First-principles data

Crystal & Symmetry & Case & Functional & Result & lab value \\
\hline
ScPtGe & Pnma & - & r2SCAN & energy above hull 0.0 meV/atom; cohesive energy 5.68 eV/atom; states at Fermi level 0.37 per eV per atom; unenhanced Sommerfeld coefficient 2.58 mJ/(mol K²); density 9.97 g/cm³; formation energy with spin-orbit coupling -1.140 eV/atom & - \\
Pt$_{4}$RhFe$_{5}$ & Pmmm & - & r2SCAN & energy above hull 24 meV/atom; cohesive energy 5.45 eV/atom; states at Fermi level 0.43 per eV per atom; unenhanced Sommerfeld coefficient 10.0 mJ/(mol K²); density 14.02 g/cm³; formation energy with spin-orbit coupling -0.286 eV/atom & - \\
SnGa$_{2}$Au$_{2}$La & P$\bar{3}$m1 & - & r2SCAN & energy above hull 116 meV/atom; cohesive energy 3.81 eV/atom; states at Fermi level 0.38 per eV per atom; unenhanced Sommerfeld coefficient 5.40 mJ/(mol K²); density 10.07 g/cm³; formation energy with spin-orbit coupling -0.531 eV/atom & - \\
SnAu$_{3}$Ag$_{7}$ & P3m1 & - & r2SCAN & energy above hull 99 meV/atom; cohesive energy 3.03 eV/atom; states at Fermi level 0.26 per eV per atom; unenhanced Sommerfeld coefficient 6.7 mJ/(mol K²); density 11.76 g/cm³; formation energy with spin-orbit coupling 0.033 eV/atom & - \\
LaY5Sc2 & Pbam & - & r2SCAN & energy above hull 74 meV/atom; cohesive energy 4.00 eV/atom; states at Fermi level 1.02 per eV per atom; unenhanced Sommerfeld coefficient 19.20 mJ/(mol K²); density 4.39 g/cm³ & - \\
hcp Pb & P63/mmc & started as C2/m & PET-OMAD-S (machine-learned potential) & entropy at 298.15 K 66.04 J/(mol K) & Pb (fcc, Fm-3m): standard entropy = 15.51 cal/(mol K) (298 K) \\
Pd$_{8}$Mg$_{2}$Sb & C2/m & - & r2SCAN & energy above hull 25 meV/atom; cohesive energy 3.99 eV/atom; states at Fermi level 0.36 per eV per atom; unenhanced Sommerfeld coefficient 9.3 mJ/(mol K²); density 9.85 g/cm³; formation energy with spin-orbit coupling -0.464 eV/atom & - \\
olivine-type GaYCaO$_{4}$ & Pnma & - & r2SCAN & vibrational entropy (50 K) 7.0 J/(mol K); vibrational entropy (100 K) 30.1 J/(mol K); vibrational entropy (200 K) 87.5 J/(mol K); vibrational entropy (298 K) 137.2 J/(mol K); vibrational entropy (600 K) 243.6 J/(mol K); vibrational entropy (1000 K) 329.7 J/(mol K) & - \\